We ran r2SCAN on Ni₂Rh₉Cu [P4/mmm, tetragonal] and found that its magnitude of the Cu quadrupole coupling constant is 0.547 MHz and its maximum copper nuclear quadrupole resonance (NQR) frequency is 0.273 MHz.
We ran r2SCAN on LaAu₃Ga₄ [P4/mmm, tetragonal] and found that its magnitude of the Ga quadrupole coupling constant is 10.8 MHz and its maximum gallium nuclear quadrupole resonance (NQR) frequency is 5.40 MHz.
When Rb2Li2NpTe4 [C2/m] is calculated with r2SCAN+rVV10, the magnitude of the Li quadrupole coupling constant is 0.026 MHz and the maximum lithium nuclear quadrupole resonance (NQR) frequency is 0.013 MHz.
We ran r2SCAN+U on NiTiAsO₆ [P3̄1c, trigonal] and found that its magnitude of the Ti quadrupole coupling constant is 26.2 MHz, its maximum titanium nuclear quadrupole resonance (NQR) frequency is 5.29 MHz, its Vzz(As) is -2.21 ×10²¹ V/m², its ηQ(As) is 0.53, its magnitude of the As quadrupole coupling constant is 16.6 MHz and its maximum arsenic nuclear quadrupole resonance (NQR) frequency is 8.68 MHz.
We ran r2SCAN+rVV10 on Cs₂In₂Bi₂O [C2/m, monoclinic] and found that its magnitude of the In quadrupole coupling constant is 56.0 MHz, its maximum indium nuclear quadrupole resonance (NQR) frequency is 9.33 MHz, its Vzz(Bi) is -19.2 ×10²¹ V/m², its ηQ(Bi) is 0.97, its magnitude of the Bi quadrupole coupling constant is 196 MHz and its maximum bismuth nuclear quadrupole resonance (NQR) frequency is 30.0 MHz.
We ran r2SCAN+rVV10 on Ba₂SrS₃ [Immm, orthorhombic] and found that its magnitude of the Sr quadrupole coupling constant is 16.2 MHz and its maximum strontium nuclear quadrupole resonance (NQR) frequency is 2.58 MHz.
We ran r2SCAN on La2MnIr3Ge4 [P-4m2] and found that its magnitude of the Mn quadrupole coupling constant is 6.09 MHz and its maximum manganese nuclear quadrupole resonance (NQR) frequency is 1.63 MHz.
We ran r2SCAN+U on Ba₂Cu₂CoAmO₇ [Pmm2, orthorhombic] and found that its magnitude of the Cu quadrupole coupling constant is 61.5 MHz, its maximum copper nuclear quadrupole resonance (NQR) frequency is 31.2 MHz, its Vzz(Co) is 11.2 ×10²¹ V/m², its ηQ(Co) is 0.96, its magnitude of the Co quadrupole coupling constant is 114 MHz and its maximum cobalt nuclear quadrupole resonance (NQR) frequency is 21.9 MHz.
When Sr12As6N [R-3] is calculated with r2SCAN+rVV10, the magnitude of the N quadrupole coupling constant is 0.049 MHz and the maximum nitrogen nuclear quadrupole resonance (NQR) frequency is 0.037 MHz.
When SrBr₂·6H₂O [P321, trigonal] is calculated with r2SCAN+rVV10, the magnitude of the Br quadrupole coupling constant is 43.9 MHz and the maximum bromine nuclear quadrupole resonance (NQR) frequency is 22.0 MHz.
When CeMnBr₆ [P3̄1m, trigonal] is calculated with r2SCAN+U+rVV10, the magnitude of the Br quadrupole coupling constant is 98.1 MHz and the maximum bromine nuclear quadrupole resonance (NQR) frequency is 53.4 MHz.
When K₃TiO₃(NH₂) [P1̄, triclinic] is calculated with r2SCAN, the magnitude of the N quadrupole coupling constant is 2.95 MHz and the maximum nitrogen nuclear quadrupole resonance (NQR) frequency is 2.88 MHz.
When SrCa₂Rh [Pnma, orthorhombic] is calculated with r2SCAN, the magnitude of the Ca quadrupole coupling constant is 2.66 MHz, the maximum calcium nuclear quadrupole resonance (NQR) frequency is 0.564 MHz, the Vzz(Rh) is 3.91 ×10²¹ V/m² and the ηQ(Rh) is 0.24.
When Hf₄BiSbP₂ [P6̄m2, hexagonal] is calculated with r2SCAN, the magnitude of the Sb quadrupole coupling constant is 53.6 MHz, the maximum antimony nuclear quadrupole resonance (NQR) frequency is 16.1 MHz, the Vzz(P) is 0.14 ×10²¹ V/m² and the ηQ(P) is 0.00.
When Mo₂Mn₃Ni [P6₃/mmc, hexagonal] is calculated with r2SCAN, the magnitude of the Mn quadrupole coupling constant is 12.9 MHz, the maximum manganese nuclear quadrupole resonance (NQR) frequency is 3.88 MHz, the Vzz(Ni) is 2.06 ×10²¹ V/m², the ηQ(Ni) is 0.86, the magnitude of the Ni quadrupole coupling constant is 8.08 MHz and the maximum nickel nuclear quadrupole resonance (NQR) frequency is 4.51 MHz.
When CaMgPtGa [Amm2, orthorhombic] is calculated with r2SCAN, the magnitude of the Ga quadrupole coupling constant is 11.0 MHz and the maximum gallium nuclear quadrupole resonance (NQR) frequency is 5.67 MHz.